Task: estimate the HSE06 result for K21Na19Cl40 (Imm2).
Answer: theoretical minimum vertical gap between the valence and conduction bands 6.33 eV